Computed values

ReNb2WSe8 (space group Pmm2) by BEEF-vdW -> unit-cell volume (12 atoms) 272.4 Å³, volume per atom 22.70 Å³